Density, by material and method

BaHgS2 (Pmc21)
- experiment: 5.92 g/cm³ (measured density)
- calculated, r²SCANh: 5.88 g/cm³
- calculated, r²SCAN+rVV10: 6.01 g/cm³
- calculated, DFT (PBE): 5.77 g/cm³
- calculated, derived from the RPA on the volume (on r²SCAN's orbitals): 6.02 g/cm³
- calculated, DFT (r2SCAN): 5.87 g/cm³

CoNb3S6 (P6322)
- experiment: 5.14 g/cm³ (X-ray)
- calculated, DFT (r2SCAN): 5.04 g/cm³
- calculated, r²SCAN+rVV10: 5.12 g/cm³
- calculated, DFT (PBEsol): 5.51 g/cm³

LiCl (Fm-3m)
- experiment: 2.068 g/cm³ (rock-salt, 298 K)
- experiment: 2.07 g/cm³ (rock-salt)
- experiment: 2.1 g/cm³ (given as relative density)
- experiment: 2.075 g/cm³ (298 K)
- calculated, HSE06+D3: 2.26 g/cm³

Pu5Ru3 (I4/mcm)
- experiment: 14.8 g/cm³ (W5Si3 type)
- experiment: 15.07 g/cm³ (W5Si3 type, single crystal, X-ray density, X-ray diffraction)
- calculated, DFT (PBE): 14.75 g/cm³
- calculated, DFT (r2SCAN): 14.44 g/cm³

ThBC (P4122)
- experiment: 9.47 g/cm³ (from unit cell)
- calculated, DFT (r2SCAN): 9.29 g/cm³
- calculated, r²SCAN+rVV10: 9.37 g/cm³

ThAl3 (P63/mmc)
- experiment: 6.14 g/cm³ (hexagonal, powder, experimental density; X-ray density is identical)
- experiment: 6.141 g/cm³ (X-ray density)
- calculated, DFT (PBEsol): 6.26 g/cm³
- calculated, DFT (r2SCAN): 6.12 g/cm³
- calculated, r²SCAN+rVV10: 6.17 g/cm³

PtBe12 (I4/mmm)
- experiment: 4.521 g/cm³ (X-ray density)
- calculated, r²SCAN+rVV10: 4.62 g/cm³
- calculated, DFT (r2SCAN): 4.61 g/cm³
- calculated, DFT (PBE): 4.587 g/cm³

gamma-AgI
- experiment: 5.67 g/cm³ (sphalerite)
- experiment: 5.68 g/cm³ (miersite, zincblende)
- experiment: 5.683 g/cm³ (miersite (α), 303 K)
- calculated, DFT-LDA: 6.09 g/cm³
- calculated, DFT (PBEsol): 5.817 g/cm³
- calculated, hybrid DFT (HSE06): 5.36 g/cm³
- calculated, DFT (PBE): 5.365 g/cm³
- calculated, DFT (r2SCAN): 5.48 g/cm³

FeS (P4/nmm)
- experiment: 4.3 g/cm³ (mackinawite, natural mineral, minor Ni, calculated from X-ray cell)
- calculated, DFT (PBEsol): 4.57 g/cm³
- calculated, r²SCAN+D3(BJ): 4.638 g/cm³
- calculated, PBE+D3(BJ): 4.72 g/cm³
- calculated, rev-vdW-DF2: 4.603 g/cm³

CdPo (F-43m)
- experiment: 7.2 g/cm³ (sphalerite)
- calculated, r²SCAN+rVV10: 7.08 g/cm³
- calculated, HSEsol: 7.21 g/cm³
- calculated, HSE06+D3: 7.34 g/cm³
- calculated, hybrid DFT (HSE06): 6.92 g/cm³
- calculated, DFT (r2SCAN): 6.93 g/cm³

TaCl4F (I-4)
- experiment: 3.57 g/cm³ (tetragonal, calculated from X-ray cell)
- calculated, r²SCAN+rVV10: 3.64 g/cm³

Li2SrSnS4 (I-42m)
- experiment: 3.296 g/cm³ (tetragonal, calculated from X-ray cell)
- calculated, DFT (r2SCAN): 3.23 g/cm³
- calculated, r²SCAN+rVV10: 3.28 g/cm³
- calculated, DFT (PBEsol): 3.34 g/cm³